Simulation summary

Q: What does r²SCAN give for CCuNiY₂ (No. 123)?
A: The mean interband ε2 from 800 to 2500 nm is 21.

Task: estimate the r²SCAN result for MgS₃Sr₂ (No. 164).
Answer: hole mass (in the ab plane) 1.2 m_e and hole mass (along c) 0.46 m_e

Task: estimate the r2SCAN+rVV10 result for AsEu₂OSbSr₂ (No. 107).
Answer: plasma frequency 0.36 eV, rms Fermi velocity 1.57 ×10⁵ m/s, resistivity times mean free path 632 ×10⁻¹⁶ Ω m², lowest plasma frequency 0.27 eV, highest plasma frequency 0.40 eV and resistivity times mean free path along best axis 528 ×10⁻¹⁶ Ω m²

Task: estimate the r²SCAN result for FeIrRh₆ (No. 123).
Answer: energy of formation -0.06 eV/atom

Q: What does r2SCAN+rVV10 give for Nb3TeI7 (P63mc)?
A: The electrons per atom (filled shells, Nb 4d) is 4.2, the band centre from the valence band top (filled shells, Nb 4d) is -2.01 eV, the electrons per atom (filled shells, Te 5s) is 1.8, the band centre from the valence band top (filled shells, Te 5s) is -10.78 eV, the electrons per atom (filled shells, Te 5p) is 4.1 and the band centre from the valence band top (filled shells, Te 5p) is -2.37 eV.

Q: What does r2SCAN + spin-orbit coupling give for p-type transport in In₂P₂Sr (No. 194) (remark: The undoped crystal's own electrons and holes change the coefficient by 10 μV/K or more up to 10¹⁸ per cm³ at 900 K, and the second set's often at heavier doping and lower temperature too. Those values hang on the gap, and on giving electrons and holes the same relaxation time. r2SCAN usually makes a gap too narrow. HSE06 gives these bands a gap of 1.03 eV)?
A: The Seebeck coefficient at 300 K (doping 1e+18 per cm³) is 331 μV/K, the Seebeck coefficient at 300 K (doping 1e+19 per cm³) is 151 μV/K and the Seebeck coefficient at 300 K (doping 1e+20 per cm³) is 43 μV/K.

Task: estimate the r2SCAN+rVV10 shifted to the HSE06 gap result for CdCs₂S₈U₃ (No. 160).
Answer: refractive index at 589 nm (across c) 3.23 and refractive index at 589 nm (along c) 2.00

Task: estimate the PET-OMat-S (machine-learned potential) result for FeNi₃Rh₃ (No. 107).
Answer: shear modulus (Hill average) 91.48 GPa, Young's modulus (Hill average) 237.6 GPa, elastic constant C11 334.2 GPa, elastic constant C12 108.2 GPa, elastic constant C13 163.1 GPa and elastic constant C33 240.3 GPa

Task: estimate the HSE result for the (100) surface of BaLaSi2 (Cmcm) (6.8 Å film).
Answer: density of states within about 0.2 eV of the Fermi level 0.632 states/eV per atom

Q: What does HSE06 + spin-orbit coupling give for electrons in AgCN4H4 (P-1)?
A: The Seebeck coefficient at 600 K (doping 1e+18 per cm³) is -707 μV/K, the Seebeck coefficient at 600 K (doping 1e+19 per cm³) is -510 μV/K, the Seebeck coefficient at 600 K (doping 1e+20 per cm³) is -315 μV/K and the Seebeck coefficient at 600 K (doping 1e+21 per cm³) is -143 μV/K.

Task: estimate the r²SCAN result for Mn₄ScZr (No. 216).
Answer: net moment 0.00 μB/atom

Task: estimate the r²SCAN result for Ta14NbMo (Cmmm).
Answer: states at Fermi level with spin-orbit coupling 1.16 per eV per atom

Task: estimate the r2SCAN + spin-orbit coupling result for n-type conduction in Ag₂Se₄SnSr (No. 23) (remark: The undoped crystal's own electrons and holes change the coefficient by 10 μV/K or more up to 10¹⁹ per cm³ at 600 K and up to 10¹⁹ at 900 K, and the second set's often at heavier doping and lower temperature too. Those values hang on the gap, and on giving electrons and holes the same relaxation time. r2SCAN usually makes a gap too narrow. HSE06 gives these bands a gap of 0.62 eV).
Answer: highest power factor over relaxation time (with a coefficient of at least 100 microvolt per K, 300 K) 2.2 ×10¹⁰ W/(m K² s) and highest power factor over relaxation time (with a coefficient of at least 100 microvolt per K, 600 K) 7.8 ×10¹⁰ W/(m K² s)

Q: What does r²SCAN give for Co2Ta9S6 (P-62m)?
A: The states at the Fermi level is 0.39 per eV per atom.

Q: What does r²SCAN give for AlMoO₇V (No. 62) (at 300 K)?
A: The lattice thermal conductivity (a) is 1.7 W/(m K), the lattice thermal conductivity (b) is 5.4 W/(m K) and the lattice thermal conductivity (c) is 1.6 W/(m K).

Task: estimate the r2SCAN + spin-orbit coupling result for Li₂S₂ (lithium persulfide) (No. 136).
Answer: valence spin splitting 0.00 meV, valence spin splitting coefficient α 0.00 eV Å, conduction spin splitting 0.00 meV and conduction spin splitting coefficient α 0.00 eV Å